Calculated properties

r2SCAN+U run on Ba₂VO(PO₄)₂ [C2/c] finished: rms displacement at 298 K (Ba, a) = 0.098 Å, rms displacement at 298 K (Ba, b) = 0.098 Å, rms displacement at 298 K (Ba, c) = 0.094 Å, rms displacement at 298 K (V, a) = 0.073 Å, rms displacement at 298 K (V, b) = 0.096 Å, rms displacement at 298 K (V, c) = 0.075 Å
r²SCAN run on yttrium aluminum oxide (Y₄Al₂O₉) [P2₁/c] finished: rms displacement at 298 K (Y, a) = 0.063 Å, rms displacement at 298 K (Y, b) = 0.066 Å, rms displacement at 298 K (Y, c) = 0.072 Å, rms displacement at 298 K (Al, a) = 0.064 Å, rms displacement at 298 K (Al, b) = 0.063 Å, rms displacement at 298 K (Al, c) = 0.063 Å